Computed values

Fe6Ge2N in P4/mmm | r2SCAN | E_above_hull: 87 meV per atom | E_coh per atom: 4.51 eV/atom | Fermi-level density of states: 0.44 per eV per atom | unrenormalised electronic heat capacity coefficient: 9.36 mJ/(mol K²) | volumetric mass density: 7.77 g/cm^3
Ti3GaC in Pm-3m | r2SCAN | E_above_hull: 54 meV per atom | E_coh per atom: 5.61 eV/atom | Fermi-level density of states: 0.56 per eV per atom | unrenormalised electronic heat capacity coefficient: 6.60 mJ/(mol K²) | volumetric mass density: 5.25 g/cm^3
Ag2Au2Sn in P4/mbm | r2SCAN | E_above_hull: 90 meV per atom | E_coh per atom: 3.17 eV/atom | Fermi-level density of states: 0.29 per eV per atom | unrenormalised electronic heat capacity coefficient: 3.45 mJ/(mol K²) | volumetric mass density: 12.36 g/cm^3 | spin-orbit-corrected formation energy per atom: 0.004 eV/atom
Ni6AlGe in P4/mmm | r2SCAN | E_above_hull: 41 meV per atom | E_coh per atom: 4.72 eV/atom | Fermi-level density of states: 0.65 per eV per atom | unrenormalised electronic heat capacity coefficient: 12.16 mJ/(mol K²) | volumetric mass density: 8.51 g/cm^3
Hf4Al3C6 in P63/mmc | r2SCAN | E_above_hull: 0.0 meV per atom | E_coh per atom: 7.07 eV/atom | Fermi-level density of states: 0.06 per eV per atom | unrenormalised electronic heat capacity coefficient: 1.9 mJ/(mol K²) | volumetric mass density: 9.25 g/cm^3 | spin-orbit-corrected formation energy per atom: -0.771 eV/atom
ScAgZn6 in P-6m2 | r2SCAN | E_above_hull: 98 meV per atom | E_coh per atom: 2.09 eV/atom | Fermi-level density of states: 0.23 per eV per atom | unrenormalised electronic heat capacity coefficient: 4.32 mJ/(mol K²) | volumetric mass density: 7.23 g/cm^3
La3Mg in I4/mmm | r2SCAN | E_above_hull: 35 meV per atom | E_coh per atom: 3.42 eV/atom | Fermi-level density of states: 1.13 per eV per atom | unrenormalised electronic heat capacity coefficient: 10.68 mJ/(mol K²) | volumetric mass density: 5.46 g/cm^3
TaNb6Zn in Amm2 | r2SCAN | E_above_hull: 53 meV per atom | E_coh per atom: 6.00 eV/atom | Fermi-level density of states: 1.06 per eV per atom | unrenormalised electronic heat capacity coefficient: 20.00 mJ/(mol K²) | volumetric mass density: 9.47 g/cm^3 | spin-orbit-corrected formation energy per atom: 0.003 eV/atom
Hf2CoIr in Fm-3m | r2SCAN | E_above_hull: 0.0 meV per atom | E_coh per atom: 6.89 eV/atom | Fermi-level density of states: 0.29 per eV per atom | unrenormalised electronic heat capacity coefficient: 2.72 mJ/(mol K²) | volumetric mass density: 15.02 g/cm^3 | spin-orbit-corrected formation energy per atom: -0.757 eV/atom
Ta2OsB2 in P4/mnc | r2SCAN | E_above_hull: 11 meV per atom | E_coh per atom: 7.99 eV/atom | Fermi-level density of states: 0.38 per eV per atom | unrenormalised electronic heat capacity coefficient: 4.50 mJ/(mol K²) | volumetric mass density: 16.07 g/cm^3 | spin-orbit-corrected formation energy per atom: -0.715 eV/atom
MgNiCu4Zn2 in P4/mmm | r2SCAN | E_above_hull: 84 meV per atom | E_coh per atom: 3.17 eV/atom | Fermi-level density of states: 0.37 per eV per atom | unrenormalised electronic heat capacity coefficient: 7.04 mJ/(mol K²) | volumetric mass density: 7.77 g/cm^3
SrAg6Al2 in P4/mmm | r2SCAN | E_above_hull: 64 meV per atom | E_coh per atom: 3.04 eV/atom | Fermi-level density of states: 0.38 per eV per atom | unrenormalised electronic heat capacity coefficient: 8.01 mJ/(mol K²) | volumetric mass density: 7.23 g/cm^3
Zr3MoMn8 in P1 | r2SCAN | E_above_hull: 73 meV per atom | E_coh per atom: 4.10 eV/atom | Fermi-level density of states: 0.87 per eV per atom | unrenormalised electronic heat capacity coefficient: 24.6 mJ/(mol K²) | volumetric mass density: 7.04 g/cm^3
Ba5Sr2Mg in Pmc21 | r2SCAN | E_above_hull: 31 meV per atom | E_coh per atom: 1.94 eV/atom | Fermi-level density of states: 0.91 per eV per atom | unrenormalised electronic heat capacity coefficient: 17.12 mJ/(mol K²) | volumetric mass density: 3.15 g/cm^3
Ru5PdGa6 in Immm | r2SCAN | E_above_hull: 1 meV per atom | E_coh per atom: 4.80 eV/atom | Fermi-level density of states: 0.45 per eV per atom | unrenormalised electronic heat capacity coefficient: 12.8 mJ/(mol K²) | volumetric mass density: 10.5 g/cm^3
Zr3AgN in Pm-3m | r2SCAN | E_above_hull: 55 meV per atom | E_coh per atom: 5.78 eV/atom | Fermi-level density of states: 0.51 per eV per atom | unrenormalised electronic heat capacity coefficient: 6.00 mJ/(mol K²) | volumetric mass density: 7.37 g/cm^3
Ti8CN3 in C2/m | r2SCAN | E_above_hull: 37 meV per atom | E_coh per atom: 6.20 eV/atom | Fermi-level density of states: 0.61 per eV per atom | unrenormalised electronic heat capacity coefficient: 17.3 mJ/(mol K²) | volumetric mass density: 4.82 g/cm^3
Mg3Zn3In8 in Immm | r2SCAN | E_above_hull: 78 meV per atom | E_coh per atom: 2.06 eV/atom | Fermi-level density of states: 0.36 per eV per atom | unrenormalised electronic heat capacity coefficient: 11.9 mJ/(mol K²) | volumetric mass density: 6.19 g/cm^3
PtInTe4 in C2/m | r²SCAN+rVV10 | E_above_hull: 70 meV per atom | E_coh per atom: 3.45 eV/atom | Fermi-level density of states: 0.38 per eV per atom | unrenormalised electronic heat capacity coefficient: 5.34 mJ/(mol K²) | volumetric mass density: 8.19 g/cm^3 | spin-orbit-corrected formation energy per atom: -0.313 eV/atom
Mg2Ni3In3 in P63/mcm | r2SCAN | E_above_hull: 79 meV per atom | E_coh per atom: 3.21 eV/atom | Fermi-level density of states: 0.32 per eV per atom | unrenormalised electronic heat capacity coefficient: 6.08 mJ/(mol K²) | volumetric mass density: 7.11 g/cm^3
La3Ag4P4O2 in I4/mmm | r2SCAN | E_above_hull: 48 meV per atom | E_coh per atom: 4.70 eV/atom | Fermi-level density of states: 0.20 per eV per atom | unrenormalised electronic heat capacity coefficient: 6.1 mJ/(mol K²) | volumetric mass density: 6.69 g/cm^3
VFeIrGa in F-43m | r2SCAN | E_above_hull: 14 meV per atom | E_coh per atom: 5.22 eV/atom | Fermi-level density of states: 0.37 per eV per atom | unrenormalised electronic heat capacity coefficient: 3.52 mJ/(mol K²) | volumetric mass density: 11.63 g/cm^3 | spin-orbit-corrected formation energy per atom: -0.395 eV/atom
HoGa3 in R-3m | r2SCAN | E_above_hull: 12 meV per atom | Fermi-level density of states: 0.33 per eV per atom | unrenormalised electronic heat capacity coefficient: 3.12 mJ/(mol K²) | volumetric mass density: 8.30 g/cm^3; vs measured: HoGa3 (δ, β-PuAl3 type, P63/mmc): density = 8.26 g/cm³ (X-ray diffraction)
La4NiZn3 in P4/mmm | r2SCAN | E_above_hull: 31 meV per atom | E_coh per atom: 3.38 eV/atom | Fermi-level density of states: 0.86 per eV per atom | unrenormalised electronic heat capacity coefficient: 16.16 mJ/(mol K²) | volumetric mass density: 6.64 g/cm^3